U2PaTl2Se6 (space group C2/m, No. 12) by r2SCAN+rVV10 -> Pa atomic magnetic moment μ(Pa) 1.08 Bohr magnetons, U atomic magnetic moment μ(U) 2.57 Bohr magnetons